{"compound": "Ba4Mn2O7", "space_group": "Cmce", "system": "T = 600 K", "method": "r2SCAN+U", "frequency ω at which the normalized cumulative κL reaches 50% [cm⁻¹]": 49, "frequency ω at which the normalized cumulative κL reaches 90% [cm⁻¹]": 137}
{"compound": "titanium pyroarsenate", "space_group": "C2/c", "system": "T = 300 K", "method": "DFT (r2SCAN)", "frequency ω at which the normalized cumulative κL reaches 50% [cm⁻¹]": 65, "frequency ω at which the normalized cumulative κL reaches 90% [cm⁻¹]": 205}
{"compound": "ilmenite-type TlSbO3", "space_group": "R-3", "system": "at 300 K", "method": "r2SCAN+rVV10", "frequency ω at which the normalized cumulative κL reaches 50% [cm⁻¹]": 85, "frequency ω at which the normalized cumulative κL reaches 90% [cm⁻¹]": 293}
{"compound": "Ba3Sc2WO9", "space_group": "P-3m1", "system": "T = 300 K", "method": "DFT (r2SCAN)", "frequency ω at which the normalized cumulative κL reaches 50% [cm⁻¹]": 68, "frequency ω at which the normalized cumulative κL reaches 90% [cm⁻¹]": 299}
{"compound": "AuSbO4", "space_group": "Cc", "system": "T = 300 K", "method": "DFT (r2SCAN)", "frequency ω at which the normalized cumulative κL reaches 50% [cm⁻¹]": 60, "frequency ω at which the normalized cumulative κL reaches 90% [cm⁻¹]": 132}
{"compound": "CuGeF6", "space_group": "P-1", "system": "at 600 K", "method": "DFT (r2SCAN)", "frequency ω at which the normalized cumulative κL reaches 50% [cm⁻¹]": 70, "frequency ω at which the normalized cumulative κL reaches 90% [cm⁻¹]": 371}
{"compound": "rhombohedral aluminum carbide", "system": "T = 300 K", "method": "DFT (r2SCAN)", "frequency ω at which the normalized cumulative κL reaches 50% [cm⁻¹]": 155, "frequency ω at which the normalized cumulative κL reaches 90% [cm⁻¹]": 374}
{"compound": "CsTbS2", "space_group": "R-3m", "system": "T = 300 K", "method": "r2SCAN+rVV10", "frequency ω at which the normalized cumulative κL reaches 50% [cm⁻¹]": 50, "frequency ω at which the normalized cumulative κL reaches 90% [cm⁻¹]": 108}
{"compound": "BaSb2O4", "space_group": "C2/m", "system": "T = 300 K", "method": "r2SCAN+rVV10", "frequency ω at which the normalized cumulative κL reaches 50% [cm⁻¹]": 46, "frequency ω at which the normalized cumulative κL reaches 90% [cm⁻¹]": 319}
{"compound": "YSiBO5", "space_group": "P31", "system": "T = 600 K", "method": "DFT (r2SCAN)", "frequency ω at which the normalized cumulative κL reaches 50% [cm⁻¹]": 86, "frequency ω at which the normalized cumulative κL reaches 90% [cm⁻¹]": 579}
{"compound": "CsP7", "space_group": "Pbcm", "system": "T = 300 K", "method": "r2SCAN+rVV10", "frequency ω at which the normalized cumulative κL reaches 50% [cm⁻¹]": 98, "frequency ω at which the normalized cumulative κL reaches 90% [cm⁻¹]": 260}
{"compound": "SrCaZnAs2", "space_group": "Cmc21", "system": "T = 600 K", "method": "r2SCAN+rVV10", "frequency ω at which the normalized cumulative κL reaches 50% [cm⁻¹]": 49, "frequency ω at which the normalized cumulative κL reaches 90% [cm⁻¹]": 136}
{"compound": "Ca3As2P", "space_group": "P-62m", "system": "T = 600 K", "method": "r2SCAN+rVV10", "frequency ω at which the normalized cumulative κL reaches 50% [cm⁻¹]": 58, "frequency ω at which the normalized cumulative κL reaches 90% [cm⁻¹]": 151}
{"compound": "Cu2BeGeS4", "space_group": "I-42m", "system": "at 600 K", "method": "DFT (r2SCAN)", "frequency ω at which the normalized cumulative κL reaches 50% [cm⁻¹]": 44, "frequency ω at which the normalized cumulative κL reaches 90% [cm⁻¹]": 123}
{"compound": "Na5Dy4Si4O16F", "space_group": "I-4", "system": "T = 300 K", "method": "DFT (r2SCAN)", "frequency ω at which the normalized cumulative κL reaches 50% [cm⁻¹]": 51, "frequency ω at which the normalized cumulative κL reaches 90% [cm⁻¹]": 209}
{"compound": "Li4SrN2", "space_group": "I41/amd", "system": "T = 300 K", "method": "DFT (r2SCAN)", "frequency ω at which the normalized cumulative κL reaches 50% [cm⁻¹]": 110, "frequency ω at which the normalized cumulative κL reaches 90% [cm⁻¹]": 373}
{"compound": "spinel zinc manganite", "system": "T = 300 K", "method": "r2SCAN+U", "frequency ω at which the normalized cumulative κL reaches 50% [cm⁻¹]": 73, "frequency ω at which the normalized cumulative κL reaches 90% [cm⁻¹]": 245}
{"compound": "Cu2InAlSeS3", "space_group": "P1", "system": "T = 300 K", "method": "DFT (r2SCAN)", "frequency ω at which the normalized cumulative κL reaches 50% [cm⁻¹]": 33, "frequency ω at which the normalized cumulative κL reaches 90% [cm⁻¹]": 57}
{"compound": "L10 FeNi", "system": "T = 300 K", "method": "DFT (r2SCAN)", "frequency ω at which the normalized cumulative κL reaches 50% [cm⁻¹]": 167, "frequency ω at which the normalized cumulative κL reaches 90% [cm⁻¹]": 236}
{"compound": "Ca2Mo3O8", "space_group": "P-1", "system": "T = 300 K", "method": "r2SCAN+U", "frequency ω at which the normalized cumulative κL reaches 50% [cm⁻¹]": 69, "frequency ω at which the normalized cumulative κL reaches 90% [cm⁻¹]": 182}
{"compound": "zinc cyanamide", "space_group": "R-3m", "system": "T = 300 K", "method": "DFT (r2SCAN)", "frequency ω at which the normalized cumulative κL reaches 50% [cm⁻¹]": 77, "frequency ω at which the normalized cumulative κL reaches 90% [cm⁻¹]": 236}
{"compound": "BCAO", "space_group": "R-3", "system": "T = 600 K", "method": "r2SCAN+U", "frequency ω at which the normalized cumulative κL reaches 50% [cm⁻¹]": 55, "frequency ω at which the normalized cumulative κL reaches 90% [cm⁻¹]": 237}
{"compound": "Ba3In2(PO4)4", "space_group": "P21/c", "system": "at 300 K", "method": "DFT (r2SCAN)", "frequency ω at which the normalized cumulative κL reaches 50% [cm⁻¹]": 39, "frequency ω at which the normalized cumulative κL reaches 90% [cm⁻¹]": 138}
{"compound": "TiTaO4", "space_group": "I41md", "system": "T = 300 K", "method": "r2SCAN+U", "frequency ω at which the normalized cumulative κL reaches 50% [cm⁻¹]": 68, "frequency ω at which the normalized cumulative κL reaches 90% [cm⁻¹]": 217}